Simulation summary

At the DFT (PBE) level, brucite-type CaO2H2 shows a magnetic moment of 0.00 μB per formula unit.
At the DFT (r2SCAN) level, MnAs (space group P63/mmc) shows a magnetic moment of 3.69 μB per formula unit.
According to DFT (r2SCAN), BaCa4S5 (space group No. 139) has a magnetic moment of 0.00 μB per formula unit.
At the DFT (PBEsol) level, Ta2Nb3C4 (space group C2/m) shows a magnetic moment of 0.00 μB per formula unit.
At the r2SCAN+rVV10 level, Li2AgI3 (space group No. 12) shows a magnetic moment of 0.00 μB per formula unit.
At the DFT (PBEsol) level, Ti2NiF9 (space group No. 164) (remark: doubtful; another spin order may be lower) shows a magnetic moment of 2.18 μB per formula unit.
According to r2SCAN+rVV10, Cs2GeI3Br (space group No. 36) has a magnetic moment of 0.00 μB per formula unit.
At the DFT (r2SCAN) level, Mn3ZnN antiperovskite shows a magnetic moment of 0.00 μB per formula unit.
According to DFT (r2SCAN), Ba2VSe4 (space group P21/m) has a magnetic moment of 1.00 μB per formula unit.
At the HSE06+D3 level, chalcopyrite CuGaS2 shows a magnetic moment of 0.00 μB per formula unit.
According to DFT (r2SCAN), Y3SbO7 (space group No. 63) has a magnetic moment of 0.00 μB per formula unit.
At the DFT (r2SCAN) level, Rh4As (space group Cmmm) (remark: the magnetic order is undecided) shows a magnetic moment of 1.11 μB per formula unit.
According to DFT (r2SCAN), Sr7RhRu8F48 (space group No. 1) (remark: the magnetic order is undecided) has a magnetic moment of 7.00 μB per formula unit.
According to DFT (r2SCAN), BaRu2O5Cl2 (space group No. 5) has a magnetic moment of 0.00 μB per formula unit.
At the r2SCAN+rVV10 level, K2AgAuTe2 (space group No. 10) shows a magnetic moment of 0.00 μB per formula unit.
At the rev-vdW-DF2 level, InWN2 (space group P-6m2) shows a magnetic moment of 0.00 μB per formula unit.